First-principles data

Q: What does HSE06+SOC give for the interface of ZnS0.25Se0.6875Te0.0625 with ZnSSe (Se content 87.5%) (substrate: GaAs(001))?
A: The conduction band offset Ec(ZnS0.125Se0.875) − Ec(ZnS0.25Se0.6875Te0.0625) is -0.009 eV, the valence band offset Ev(ZnS0.25Se0.6875Te0.0625) − Ev(ZnS0.125Se0.875) is 0.120 eV, the computed energy gap of ZnS0.25Se0.6875Te0.0625 is 2.251 eV and the computed energy gap of ZnS0.125Se0.875 is 2.362 eV.

Task: estimate the a dielectric-dependent hybrid+SOC result for the interface of CaSn0.75Ti0.25O3 with KNbO3 (substrate: NaTaO3(001)) (remark: this method failed a lab check: barrier for electrons).
Answer: conduction band offset Ec(KNbO3) − Ec(CaSn0.75Ti0.25O3) -2.167 eV

Q: What does HSE06+SOC give for the interface of ZnSTe (Te content 43.75%) with HgZnSe (Hg content 56.25%) (substrate: InP(001))?
A: The conduction band offset Ec(Hg0.5625Zn0.4375Se) − Ec(ZnS0.5625Te0.4375) is -1.463 eV, the valence band offset Ev(ZnS0.5625Te0.4375) − Ev(Hg0.5625Zn0.4375Se) is 0.104 eV, the computed energy gap of ZnS0.5625Te0.4375 is 2.049 eV and the computed energy gap of Hg0.5625Zn0.4375Se is 0.690 eV.

Q: What does a dielectric-dependent hybrid+SOC give for the interface of NaSbO3 with AgNbO3 (substrate: SrTiO3(001)) (remark: this method failed a lab check: barrier for electrons)?
A: The conduction band offset Ec(AgNbO3) − Ec(NaSbO3) is 0.431 eV.

Task: estimate the HSE06+SOC result for the interface of Al0.1875Ga0.8125As0.6875P0.3125 with AlAs (substrate: GaAs(001)).
Answer: conduction band offset Ec(AlAs) − Ec(Al0.1875Ga0.8125As0.6875P0.3125) -0.192 eV, valence band offset Ev(Al0.1875Ga0.8125As0.6875P0.3125) − Ev(AlAs) 0.387 eV, computed energy gap of Al0.1875Ga0.8125As0.6875P0.3125 1.776 eV and computed energy gap of AlAs 1.971 eV

Task: estimate the HSE06+SOC result for the interface of AlGaP (Al content 50%) with In0.125Al0.875P0.9375Sb0.0625 (substrate: AlAs0.125P0.875(110)).
Answer: conduction band offset Ec(In0.125Al0.875P0.9375Sb0.0625) − Ec(Al0.5Ga0.5P) -0.283 eV, valence band offset Ev(Al0.5Ga0.5P) − Ev(In0.125Al0.875P0.9375Sb0.0625) -0.161 eV, computed energy gap of Al0.5Ga0.5P 2.207 eV and computed energy gap of In0.125Al0.875P0.9375Sb0.0625 1.763 eV

Task: estimate the HSE06+SOC result for the interface of AlGaSb (Al content 50%) with AlGaSb (Al content 37.5%) (substrate: GaSb(001)).
Answer: conduction band offset Ec(Al0.375Ga0.625Sb) − Ec(Al0.5Ga0.5Sb) -0.071 eV, valence band offset Ev(Al0.5Ga0.5Sb) − Ev(Al0.375Ga0.625Sb) -0.055 eV, computed energy gap of Al0.5Ga0.5Sb 1.184 eV and computed energy gap of Al0.375Ga0.625Sb 1.058 eV

Task: estimate the HSE06+SOC result for the interface of InAs with In0.875Al0.125As0.625P0.375 (substrate: InP(001)).
Answer: conduction band offset Ec(In0.875Al0.125As0.625P0.375) − Ec(InAs) 0.349 eV, valence band offset Ev(InAs) − Ev(In0.875Al0.125As0.625P0.375) 0.295 eV, computed energy gap of InAs 0.319 eV and computed energy gap of In0.875Al0.125As0.625P0.375 0.963 eV

Q: What does HSE06+SOC give for the interface of Ge with AlPSb (Sb content 31.25%) (substrate: Ge(110)) (remark: this method failed a lab check: barrier for electrons)?
A: The conduction band offset Ec(AlP0.6875Sb0.3125) − Ec(Ge) is -0.182 eV.

Q: What does HSE06+SOC give for the interface of AlAsSb (Sb content 87.5%) with CdSe (substrate: GaAs0.25Sb0.75(110)) (remark: this method failed a lab check: barrier for electrons)?
A: The conduction band offset Ec(CdSe) − Ec(AlAs0.125Sb0.875) is -1.050 eV.

Q: What does a dielectric-dependent hybrid+SOC give for PbSnO3/BaZr0.5Hf0.5O3 on BaZr0.5Hf0.5O3(001) (remark: this method failed a lab check: barrier for electrons)?
A: The conduction band offset Ec(BaZr0.5Hf0.5O3) − Ec(PbSnO3) is 1.876 eV.

Task: estimate the HSE06+SOC result for In0.1875Al0.8125P/AlAs0.375P0.625 on In0.1875Al0.8125P(001).
Answer: conduction band offset Ec(AlAs0.375P0.625) − Ec(In0.1875Al0.8125P) -0.036 eV, valence band offset Ev(In0.1875Al0.8125P) − Ev(AlAs0.375P0.625) -0.126 eV, computed energy gap of In0.1875Al0.8125P 2.236 eV and computed energy gap of AlAs0.375P0.625 2.073 eV